Cu2 Rb2 S4 Ti1 [P4_2/mcm], aluminum substitutional on titanium
functional: r2SCAN with HSE06 band edges
remark: further charges may be stable
unpaired electrons (charge 0): 1
unpaired electrons (charge -1): 0.00

monoclinic AlNbO4, tungsten substitutional on niobium
functional: r2SCAN with HSE06 band edges
unpaired electrons (charge +1): 0.00
unpaired electrons (charge 0): 1

Ba1 F6 Sr2 [I4/mmm], lanthanum substitutional on barium
functional: r2SCAN with HSE06 band edges
remark: further charges may be stable
unpaired electrons (charge +1): 0.00
unpaired electrons (charge 0): 1

Ca2 Cl1 O4 V1 [Pbcm], vanadium vacancy
functional: r2SCAN with HSE06 band edges
remark: further charges may be stable
unpaired electrons (charge +2): 1
unpaired electrons (charge +1): 0.00
unpaired electrons (charge 0): 1
unpaired electrons (charge -1): 0.00
unpaired electrons (charge -2): 1
unpaired electrons (charge -3): 0.00

Ag1 In1 Te4 Zn2 [I-42m], indium-on-zinc antisite defect
functional: r2SCAN+rVV10 with HSE06 band edges
remark: further charges may be stable
unpaired electrons (charge +1): 0.00
unpaired electrons (charge 0): 1

Fe1 Sb1 Se1 [P2_1/c], arsenic substitutional on selenium
functional: r2SCAN with HSE06 band edges
remark: Its formation energy is below zero at every Fermi level, so either the crystal takes up this defect in bulk, or a competing phase that would limit it isn't listed
unpaired electrons (charge 0): 1
unpaired electrons (charge -1): 0.00

Mg1 P2 [P4_32_12], magnesium vacancy
functional: r2SCAN with HSE06 band edges
remark: further charges may be stable
unpaired electrons (charge +1): 1
unpaired electrons (charge -1): 1
unpaired electrons (charge -2): 0.00

zinc-blende GaSb [F-43m], gallium-on-antimony antisite defect
functional: r2SCAN+rVV10 with HSE06 band edges
remark: further charges may be stable
unpaired electrons (charge 0): 0.00
unpaired electrons (charge -1): 1
unpaired electrons (charge -2): 0.00

ordered Mg0.8Hg0.2S [R3m], lanthanum substitutional on mercury
functional: r2SCAN with HSE06 band edges
remark: further charges may be stable
unpaired electrons (charge +1): 0.00
unpaired electrons (charge 0): 1

chalcopyrite AgAlS2, interstitial silver
functional: r2SCAN with HSE06 band edges
unpaired electrons (charge +1): 0.00
unpaired electrons (charge 0): 1
unpaired electrons (charge -1): 0.00

P6 Rb4 Se18 Th2 [P-1], rubidium vacancy, on the 2i (0.3, 0.83, 0.65) site
functional: r2SCAN+rVV10 with HSE06 band edges
remark: further charges may be stable
unpaired electrons (charge 0): 1
unpaired electrons (charge -1): 0.00

β-Si3N4 [P6_3/m], platinum substitutional on silicon
functional: r2SCAN with HSE06 band edges
unpaired electrons (charge -4): 0.00

ordered Mg0.5Cd0.5Te [R3m], magnesium vacancy
functional: r2SCAN+rVV10 with HSE06 band edges
unpaired electrons (charge +2): 0.00
unpaired electrons (charge -1): 1
unpaired electrons (charge -2): 0.00

Al3 As2 Cu1 Se2 [P-4m2], arsenic vacancy
functional: r2SCAN with HSE06 band edges
remark: further charges may be stable
unpaired electrons (charge +1): 0.00
unpaired electrons (charge -1): 0.00
unpaired electrons (charge -2): 1

alpha-Mg2C3, phosphorus substitutional on carbon, on the 4g position, fractional coordinates 0.21, 0.88, 0
functional: r2SCAN with HSE06 band edges
remark: further charges may be stable
unpaired electrons (charge +1): 0.00
unpaired electrons (charge 0): 1

BaNb2O6 [Pbam], O vacancy, site 4g at 0.09 0.35 0
functional: r2SCAN with HSE06 band edges
remark: further charges may be stable
unpaired electrons (charge +2): 0.00
unpaired electrons (charge +1): 1